triclinic RbBe2MnCl8 (P-1, no. 2) was studied in r2SCAN+U+rVV10, where its cell volume V equals 269.3 Å³ and its number of formula units Z equals 1.
orthorhombic TaW3S8 (Pmm2, no. 25) was studied in PBE+D3(BJ), where its cell volume V (Z = 1) equals 212.1 Å³ and its volume per atom equals 17.68 Å³.
Within MACE-MPA-0 (machine-learned potential), hexagonal Cu3O2Se (P-6m2, no. 187) is found to have a cell volume V (Z = 2) of 163.8 Å³.
Within r2SCAN, tetragonal ScYInGa (P4mm, no. 99) is found to have a cell volume V (Z = 1) of 89.98 Å³.
Within PBEsol, Ta2MoSi5C8 (R3m) is found to have a cell volume V (hexagonal axes, Z = 3) of 554.6 Å³.
Within PBEsol, orthorhombic CsBa2TaO5 (Immm, no. 71) is found to have a cell volume V (Z = 2) of 320.2 Å³.
Within PBEsol, SrCaAuAsO6 (Cm) is found to have a cell volume V of 255.8 Å³ and a number of formula units Z of 2.
V4P (Pm-3m) was studied in PBEsol (remark: doubtful), where its cell volume V equals 76.02 Å³, its number of formula units Z equals 1 and its volume per atom equals 15.20 Å³.
Within MACE-MPA-0+D3(BJ) (machine-learned potential), cubic Mg3ZnO4 (Pm-3m, no. 221) is found to have a cell volume V of 76.02 Å³ and a number of formula units Z of 1.
Within r2SCAN+U, LiMgCrO4 (Cmcm) is found to have a cell volume V of 295.1 Å³ and a number of formula units Z of 4.
Within r2SCAN, hexagonal Zr2Ir4P3 (P-62m, no. 189) is found to have a cell volume V of 546.8 Å³ and a number of formula units Z of 4.
Within r2SCAN+rVV10, trigonal Sn2TiS2Se4 (P-3m1, no. 164) is found to have a cell volume V (Z = 1) of 216.4 Å³.